Calculated properties

* strontium silver indium oxide Sr2AgInO4 (space group P4/mmm, no. 123): SevenNet-0 (machine-learned potential) volume of the unit cell (Z = 1) 147.1 Å³, volume per atom 18.38 Å³
* Ca3Sr3As4P2 (space group P-62m, no. 189): DFT (PBEsol) volume of the unit cell (12 atoms) 324.9 Å³
* W3TaS7Te (space group P3m1, no. 156): SCAN+rVV10 cell volume V (Z = 1) 230.1 Å³, volume per atom 19.18 Å³
* Fe-Rh-Al compound FeRh3Al4 (space group P4/mmm, no. 123): r2SCAN meta-GGA volume of the unit cell 103.5 Å³, number of formula units Z 1
* SnHfSiGeO8 (space group I-4m2, no. 119): SevenNet-0 (machine-learned potential) volume of the unit cell 276.1 Å³, number of atoms in the cell 24, volume per atom 11.51 Å³
* hafnium platinum silicide HfPtSi2 (space group Pmn2_1, no. 31): PET-OMat-S (machine-learned potential) volume of the conventional unit cell (8 atoms) 125.4 Å³
* TaW3 (space group P2/m): MACE-MPA-0 (machine-learned potential) unit cell volume (4 atoms) 66.16 Å³
* lead magnesium selenide PbMgSe2 (space group Amm2, no. 38): r2SCAN+rVV10 volume of the unit cell 209.6 Å³, number of formula units Z 2
* LiTi5Sn3 (space group Cmcm): DFT (PBE) unit-cell volume 654.8 Å³, number of atoms in the cell 36
* Ti-Zn-In compound Ti4Zn3In (space group P4/mmm, no. 123): r2SCAN meta-GGA cell volume (8 atoms) 130.8 Å³, volume per atom 16.35 Å³
* NdMo6Sb2Te6 (space group R-3): r2SCAN meta-GGA unit cell volume (hexagonal axes) 1124 Å³, number of atoms in the cell 45, volume per atom 24.97 Å³
* caesium sulfate (Cs2SO4) (space group Pnma, no. 62): vdW-DF3-opt2 unit-cell volume (Z = 4) 551.9 Å³
* PbHg3Se2Te2 (space group Cm): HSE06 hybrid DFT unit cell volume (16 atoms) 528.1 Å³
* Cr-Pd-Cu compound Cr3Pd12Cu (space group P4/mmm, no. 123): r2SCAN meta-GGA unit cell volume (Z = 1) 233.6 Å³, volume per atom 14.60 Å³
* BeCd3Te4 (space group Cm): PET-OMAD-S (machine-learned potential) unit-cell volume (16 atoms) 492.9 Å³
* tetragonal barium tungstate: r2SCAN meta-GGA unit-cell volume (24 atoms) 404.2 Å³